Formula & Symmetry & Method & Result \\
\hline
rhombohedral Ag3AuS2 & R32, no. 155 & r2SCAN & electron mass (in the ab plane) 0.77 m_e; electron mass (along c) 0.33 m_e \\
orthorhombic LiBaGdO3 & Cmcm, no. 63 & r2SCAN & electron mass (along a) 0.36 m_e; electron mass (along b) 0.78 m_e; electron mass (along c) 1.1 m_e \\
tetragonal BaYTe2F & P4/mmm, no. 123 & r2SCAN+rVV10 & electron mass (in the ab plane) 0.21 m_e; electron mass (along c) 1.7 m_e \\
hexagonal Ca10V3O12(PO4)3F2 & P-6, no. 174 & r2SCAN & electron mass (along c) 31 m_e \\
Ra2CrN3 & P-1 & r2SCAN & electron mass (at 18° from c) 0.89 m_e; electron mass (at 13° from [1−10]) 1.2 m_e; electron mass (at 16° from [110]) 1.9 m_e \\
monoclinic Mo4O11 & Cc, no. 9 & r2SCAN+U & electron mass (at 2° from a) 1.1 m_e; electron mass (along b) 1.7 m_e; electron mass (at 2° from the normal to the ab plane) 12 m_e \\
C5H8N4O3 & P21 & r2SCAN+rVV10 & electron mass (along b) 1.8 m_e; electron mass (along a) 3.5 m_e \\
monoclinic K3Ca2IrO6 & C2/m, no. 12 & r2SCAN & electron mass (along a) 3.3 m_e; electron mass (along b) 31 m_e \\
tetragonal Ag2MgSnS4 & I-4, no. 82 & r2SCAN & electron mass (in the ab plane) 0.23 m_e; electron mass (along c) 0.21 m_e \\
Tm2OS2 & P21/c & r2SCAN & electron mass (along b) 1.3 m_e; electron mass (at 20° from [10−1]) 2.9 m_e; electron mass (at 9° from [101]) 8.0 m_e \\
monoclinic NaAuP2 & C2/c, no. 15 & r2SCAN & electron mass (at 3° from [101]) 0.25 m_e; electron mass (at 3° from [10−1]) 0.42 m_e; electron mass (along b) 0.55 m_e \\
monoclinic PS & P2_1/c, no. 14 & r2SCAN+rVV10 & electron mass (along b) 0.66 m_e; electron mass (at 2° from the normal to the ab plane) 1.3 m_e; electron mass (at 2° from a) 4.3 m_e \\